Computed values

[PET-OMat, on slabs that it relaxed and DFT didn't] LiIrS2 in P-3m1, face: (0 0 1): mean surface energy of the equilibrium shape, from slabs that a learned potential alone relaxed = 0.67 J/m², share of the equilibrium shape on its main form of face, from slabs that a learned potential alone relaxed = 35 %, flatness of the equilibrium shape, from slabs that a learned potential alone relaxed = 1.75, elongation of the equilibrium shape, from slabs that a learned potential alone relaxed = 1, sphericity of the equilibrium shape, from slabs that a learned potential alone relaxed = 0.87, share of the equilibrium shape on {001}, from slabs that a learned potential alone relaxed = 26 %